First-principles data

r2SCAN+rVV10 run on Immm Rb2PtS2(011) on P63mc CdS(10-10) finished: work of separation (WoS) = 0.44 J/m², shortest distance across the interface = 2.60 Å, interface dipole potential = -1.79 eV